{"compound": "SrSb2O4", "space_group": "C2", "method": "r²SCAN+rVV10", "volume of the unit cell (Z = 2) [Å³]": 251.4}
{"compound": "cubic perovskite F3MgTl", "method": "PBEsol", "unit cell volume (5 atoms) [Å³]": 67.75}
{"compound": "Ag2AsCs", "space_group": "I4_1/amd", "method": "HSE06+D3", "volume of the unit cell [Å³]": 534.7, "number of formula units Z": 4}
{"compound": "Mn4ScTi", "space_group": "P4/mmm", "method": "PET-OMat-S (machine-learned potential)", "cell volume (6 atoms) [Å³]": 79.80}
{"compound": "Ag4InSc5", "space_group": "P4/mmm", "method": "mBEEF", "volume of the conventional unit cell (Z = 1) [Å³]": 206.4}
{"compound": "Bi3SbTe6", "space_group": "Pm", "method": "PBE+D3(BJ)", "unit cell volume (10 atoms) [Å³]": 332.9}
{"compound": "ordered Sc0.5Al0.5N", "space_group": "P3m1", "method": "HSE06", "cell volume [Å³]": 44.88, "number of atoms in the cell": 4}
{"compound": "Cu2GePt3", "space_group": "Cmmm", "method": "HSE06", "cell volume [Å³]": 167.2, "number of formula units Z": 2, "volume per atom [Å³]": 13.93}
{"compound": "C10H8N2O2S2Sn", "space_group": "P-1", "method": "r²SCAN+rVV10", "volume of the conventional unit cell (Z = 2) [Å³]": 593.5}
{"compound": "L21 Ru2SiTi", "method": "MS-PBEl", "cell volume (16 atoms) [Å³]": 212.5}
{"compound": "ordered Hf0.5Ti0.5Ag", "space_group": "P4mm", "method": "PBEsol", "unit cell volume [Å³]": 70.52, "number of atoms in the cell": 4}
{"compound": "CuH4O4Zn", "space_group": "P2_1", "method": "r²SCAN+rVV10", "cell volume [Å³]": 165.8, "number of formula units Z": 2}
{"compound": "HfNRu", "space_group": "P3m1", "method": "PBEsol", "unit cell volume (3 atoms) [Å³]": 39.39}
{"compound": "InS2Sc", "space_group": "R-3m", "method": "r2SCAN", "unit cell volume (hexagonal axes, Z = 3) [Å³]": 272.6, "volume per atom [Å³]": 22.72}
{"compound": "laitakarite (Bi4Se3)", "space_group": "R-3m", "method": "r²SCAN+rVV10", "unit cell volume (hexagonal axes, 21 atoms) [Å³]": 643.6}
{"compound": "BiPt4Te3", "space_group": "Imm2", "method": "r2SCAN", "unit-cell volume (Z = 2) [Å³]": 355.4}
{"compound": "cubic ClCsO4", "method": "revPBE", "unit cell volume (24 atoms) [Å³]": 556.1}
{"compound": "Mg2Si", "space_group": "Fm-3m", "method": "BLYP", "conventional cell volume (Z = 4) [Å³]": 263.6, "volume per atom [Å³]": 21.97}
{"compound": "Cd2Se3Zn", "space_group": "I-4m2", "method": "SevenNet-l3i5 (machine-learned potential)", "volume of the unit cell (12 atoms) [Å³]": 332.8}
{"compound": "BInSe5Sn", "space_group": "P3", "method": "r²SCAN+rVV10", "unit cell volume (Z = 6) [Å³]": 1175}
{"compound": "UMg16Al12", "space_group": "I-43m", "method": "r2SCAN", "cell volume V [Å³]": 1151, "number of atoms in the cell": 58, "volume per atom [Å³]": 19.85}
{"compound": "Cu3Mg2P", "space_group": "R-3m", "method": "MACE-MPA-0 (machine-learned potential)", "volume of the conventional unit cell (hexagonal axes, 18 atoms) [Å³]": 261.8}
{"compound": "Ga4HgP4Te", "space_group": "R3m", "method": "HSE06", "volume of the unit cell (hexagonal axes) [Å³]": 681.4, "number of atoms in the cell": 30}
{"compound": "Ni12AlBi3", "space_group": "P4/mmm", "method": "PBEsol", "volume of the conventional unit cell (Z = 1) [Å³]": 204.3, "volume per atom [Å³]": 12.77}